Computed values

crystal & space group & theory & conventional cell volume (9 atoms) [Å³] \\
\hline
Pd$_2$Si & P$\bar{6}$2m & MACE-MPA-0 (a learned potential that was trained on PBE), at its own relaxed structure and not DFT's & 130.1 \\